Calculated properties

formula & symmetry & functional & result \\
\hline
2H-NbS$_{2}$ & - & LDA & unit cell volume 105.2 Å³; number of formula units Z 2 \\
Fe$_{4}$Al$_{3}$Si & I4/mmm & r2SCAN & unit cell volume (Z = 2) 187.8 Å³ \\
Pm$_{2}$P$_{3}$N$_{7}$ & C2/c & r2SCAN & cell volume V (48 atoms) 570.2 Å³; volume per atom 11.88 Å³ \\
FrInTe$_{2}$ & P6$_{3}$/mmc & HSE06 & unit-cell volume (8 atoms) 307.8 Å³ \\
U$_{4}$Sb$_{4}$Bi$_{3}$As & I-42m & PBEsol & unit-cell volume 626.3 Å³; number of formula units Z 2; volume per atom 26.09 Å³ \\
YScAl$_{2}$O$_{6}$ & P-3m1 & MACE-MPA-0 (machine-learned potential) & conventional cell volume (10 atoms) 113.1 Å³ \\
Ir$_{2}$Pt & I4/mmm & HSE06 & unit-cell volume 86.47 Å³; number of atoms in the cell 6 \\
Ge$_{4}$Te$_{3}$Se & P-1 & r2SCAN+D4 & unit cell volume 442.2 Å³; number of formula units Z 2 \\
TmLuPtAu & F-43m & PBE & unit-cell volume 340.0 Å³; number of atoms in the cell 16 \\
V$_{3}$Pd$_{2}$O$_{9}$ & Cc & PBE+U & unit cell volume (56 atoms) 754.9 Å³ \\
VNbCSn & P-3m1 & r2SCAN+SOC & volume of the unit cell (8 atoms) 117.9 Å³; volume per atom 14.73 Å³ \\
La$_{3}$AsS & P2$_{1}$/m & PBEsol & cell volume V 282.1 Å³; number of atoms in the cell 10 \\
Ru$_{3}$RhAl$_{4}$ & Im-3m & r2SCAN & volume of the conventional unit cell 212.3 Å³; number of formula units Z 2 \\
Cu$_{2}$CoBr$_{4}$ & I-42m & r2SCAN+U+rVV10 & unit cell volume 341.6 Å³; number of atoms in the cell 14; volume per atom 24.40 Å³ \\
NaLaFeO$_{4}$ & P4/nmm & r2SCAN+U+rVV10 & unit cell volume (14 atoms) 178.1 Å³ \\
Ag2ZnAl & P2/m & r2SCAN & unit cell volume (4 atoms) 63.96 Å³ \\
SrAlSb$_{2}$ & C2/c & r2SCAN+rVV10 & conventional cell volume 2068 Å³; number of atoms in the cell 64; volume per atom 32.31 Å³ \\
Na4BaBi2 & R-3m & PBEsol+D3(BJ) & volume of the conventional unit cell (hexagonal axes, 21 atoms) 634.9 Å³ \\
Li$_{2}$FeCl$_{4}$ & Cmmm & r2SCAN & unit cell volume 269.6 Å³; number of formula units Z 2; volume per atom 19.26 Å³ \\
MnO$_{2}$ & C2/m & r2SCAN+U & volume of the conventional unit cell (Z = 14) 562.0 Å³ \\
Ge$_{2}$N$_{2}$O & Imm2 & PBE+D3(BJ) & conventional cell volume (Z = 2) 138.0 Å³; volume per atom 13.80 Å³ \\
SbGaPAs & P3m1 & PBEsol & cell volume V 106.7 Å³; number of atoms in the cell 4 \\
Hg$_{2}$SiSeS$_{3}$ & P1 & r2SCAN & unit cell volume (7 atoms) 169.2 Å³ \\
NbZr2MoB8 & Pmmm & PBEsol & unit-cell volume 113.1 Å³; number of atoms in the cell 12 \\
La$_{3}$BiO$_{2}$Se & R3m & r2SCAN+rVV10 & unit cell volume (hexagonal axes, 21 atoms) 522.9 Å³ \\
Ga$_{3}$AlNBi$_{3}$ & Pmm2 & HSE06 & unit cell volume 201.2 Å³; number of atoms in the cell 8; volume per atom 25.15 Å³ \\
BaInAlGe$_{2}$ & P3m1 & r2SCAN & cell volume 133.9 Å³; number of atoms in the cell 5 \\
Ti$_{5}$Ge & P2$_{1}$/m & r2SCAN & cell volume V (12 atoms) 198.1 Å³ \\
tetragonal Fe$_{2}$As & - & PBE & volume of the conventional unit cell (6 atoms) 77.90 Å³ \\
ordered CdTe$_{0.25}$Se$_{0.75}$ & P-43m & PBE & cell volume V (8 atoms) 251.2 Å³; volume per atom 31.40 Å³ \\
TlHf$_{2}$Se$_{4}$ & Cmcm & r2SCAN+rVV10 & unit cell volume (Z = 4) 800.5 Å³; volume per atom 28.59 Å³ \\
ordered In$_{0.5}$Al$_{0.5}$S & C2/c & r2SCAN+rVV10 & unit cell volume (64 atoms) 1570 Å³; volume per atom 24.53 Å³ \\